Mg5Au4Zn2 [C2/m] was studied in r²SCAN, where its width of hyperbolic range equals 0.00 eV and its mean interband ε2 from 800 to 2500 nm equals 49.

Within r2SCAN+U, FeSb₂O₄ [P4₂/m, no. 84] is found to have a sizes of spin moments (with spin-orbit coupling, Fe) of 3.43 μB.

RbNa₂Fe₃(P₂O₇)₂Cl [C2/c, no. 15] was studied in r2SCAN+U, where its largest spin moment within a sphere equals 3.46 μB and its best other order less best altermagnet equals -6.4 meV per magnetic atom.

Within PBEsol+DMFT, RuPt₇ [Fm-3m, no. 225] is found to have a largest lasting moment of a d shell in the paramagnet of 0.510 μB, a largest instantaneous moment of a d shell of 1.726 μB and a mass enhancement of the quasiparticles of 1.085.

Within r2SCAN+rVV10, SmSn₂O₃Cl [P4/nmm, no. 129] (remark: 4f moments left out) is found to have a magnetic moment of 0.00 μB/atom.

LiNb3O8 [Cm] was studied in r²SCAN, where its lowest optical phonon at the zone centre (negative if imaginary) equals 72.40 cm⁻¹, its mean electronic relative permittivity equals 4.518 and its long-wavelength refractive index (mean over directions) equals 2.126.

Co₂Pd₆Cu [Fmmm, no. 69] was studied in r²SCAN, where its field gradient Vzz (Co) equals -2.95 ×10²¹ V/m², its field gradient's asymmetry (Co) equals 0.25, its quadrupole coupling size (Co) equals 30.0 MHz, its highest NQR line (Co) equals 6.38 MHz, its field gradient Vzz (Cu) equals 1.11 ×10²¹ V/m² and its field gradient's asymmetry (Cu) equals 0.74.

Within r2SCAN with spin–orbit coupling, C₁₃H₁₂F₂N₂O₄ [Pc, no. 7] is found to have a valence spin splitting of 0.00 meV and a conduction spin splitting of 0.00 meV.

Within r²SCAN, Sc₃AuZn [Cmcm, no. 63] is found to have a volume of 20.1 Å³/atom.

Within r2SCAN-L, Zr₈C₄O [P-4m2, no. 115] (under biaxial strain of +0.5% in the (001) plane) is found to have a calculated band gap of 0.00 eV.

Within r²SCAN, LaMn₂Si₂B [P4/mmm, no. 123] is found to have a magnetisation of 0.67 T and a spin polarisation at Fermi level of -4 %.

CsCuRhCl₆ [C2, no. 5] was studied in r2SCAN+rVV10, where its energy above hull equals 61 meV/atom, its cohesive energy equals 3.25 eV/atom and its density equals 3.32 g/cm³.

Be₃Zn₃S₄Te₂ [P3m1, no. 156] (under biaxial strain of +1.5% in the (0001) plane) was studied in LDA, where its calculated band gap equals 1.25 eV.

Within r2SCAN with spin–orbit coupling, electrons as charge carriers in (H₃O)LiSO₄ [Pna2₁, no. 33] is found to have a Seebeck coefficient at 600 K (doping 1e+18 per cm³) of -515 μV/K, a Seebeck coefficient at 600 K (doping 1e+19 per cm³) of -319 μV/K and a Seebeck coefficient at 600 K (doping 1e+20 per cm³) of -139 μV/K.

BaAgP [P63/mmc] was studied in r2SCAN+rVV10, where its energy above hull equals 0.0 meV/atom, its cohesive energy equals 3.87 eV/atom and its density equals 5.95 g/cm³.

SbOCl [P2₁/c, no. 14] was studied in r²SCAN, where its mean Bader basin volume (Sb) equals 22.5 Å³, its mean Bader basin volume (O) equals 14.6 Å³ and its mean Bader basin volume (Cl) equals 31.8 Å³.

Rb₂Cu₃NiF₁₂ [R-3m, no. 166] was studied in r2SCAN+U, where its magnetic moment equals 0.02 μB/atom.

Within r²SCAN, Na₄Er₃InO₈ [R-3m, no. 166] is found to have a nearest neighbours (Er–O) of 2.24 Å, a nearest neighbours (In–O) of 2.24 Å and a nearest neighbours (Na–O) of 2.47 Å.

Within r²SCAN, Ba₂Ta₂O₇ [Cmcm, no. 63] (600 K) is found to have a lattice thermal conductivity of 2.1 W/(m K), an isotopically pure lattice thermal conductivity of 2.1 W/(m K), a lattice thermal conductivity in 100 nm grains of 1.9 W/(m K), a lattice thermal diffusivity of 0.80 mm²/s, an isochoric heat capacity of 2.62 MJ/(m³ K) and a heat capacity weighted anharmonic linewidth percent of frequency of 6.3.

Within r2SCAN+rVV10 and r2SCAN, TeF₄ [P2₁2₁2₁, no. 19] is found to have an elastic constant (C44) of 16.8 GPa, an elastic constant (C55) of 10.5 GPa and an elastic constant (C66) of 18.3 GPa.

GaGeAsS [P3m1] (at 600 K) was studied in r2SCAN+rVV10, where its median speed (heat carriers along the worst direction) equals 1.1 km/s and its median lifetime (heat carriers along the worst direction) equals 48 ps.

IrCo₃Ni [Imm2, no. 44] (under biaxial strain of +1% in the (010) plane) was studied in HSE06, where its density of states within about 0.4 eV of the Fermi level equals 0.398 states/eV per atom and its largest spin moment on one atom equals 2.164 μB.

Within r²SCAN, the (110) face of La₃NbO₇ [Cmcm, no. 63] (half a plane of O termination above 3 O, from the bulk band edges) is found to have a surface ionization energy of 6.29 eV.

Within r²SCAN, Fe₄Pt [I4/m, no. 87] is found to have a field gradient Vzz (Fe) of 2.41 ×10²¹ V/m².

Within HSE12s, CoNiB₂ [Amm2, no. 38] is found to have a density of states within about 0.2 eV of the Fermi level of 0.302 states/eV per atom, a mean Fermi velocity of 5.534 10⁵ m/s, a shear modulus (Hill average) of 154.1 GPa, a Young's modulus (Hill average) of 397.3 GPa, a Poisson's ratio (Hill average) of 0.289 and a longitudinal speed of sound in a polycrystal of 8.237 km/s.

Within r2SCAN+U, Ta₂V₄O₉ [R-3, no. 148] is found to have a calculated band gap of 1.29 eV.

Within HSE06, P on Si's site next to P on Si's site in ZrSiO4 [I41/amd] (remark: some electrons of P_Si–P_Si(-4) may be the host's own; P_Si–P_Si(-4) may not be converged; some electrons of P_Si(-3) may be the host's own) is found to have a binding energy (positive if they attract) (P_Si(-3) + P_Si(-1) → P_Si–P_Si(-4)) of -0.03 eV.

Within MACE-MPA-0 (machine-learned potential), Mn₃FeCoGe₃ [P6₃22, no. 182] is found to have a volume of 13.0 Å³/atom.

Within r²SCAN, HgBeTe₂ [I-42d, no. 122] is found to have a powder d of 79.7 pm/V, a largest d with pump and harmonic polarised alike of 109 pm/V and a Miller ratio of 0.132 pm/V.

The (010) face of CsVSSe₂ [P-1, no. 2] (6.6 Å thick film) was studied in LDA, where its largest spin moment on one atom equals 0.000 μB.

CuNiGaF₆ [P-31c, no. 163] was studied in r2SCAN+U, where its bulk over shear modulus equals 5.75, its longitudinal sound speed equals 4.28 km/s, its transverse sound speed equals 1.61 km/s, its mean sound speed equals 1.82 km/s, its Debye temperature equals 239 K and its minimum lattice thermal conductivity equals 0.80 W/(m K).

ZnMoN₂ [P6₃mc, no. 186] was studied in r2SCANh, where its static dielectric constant equals 18.8.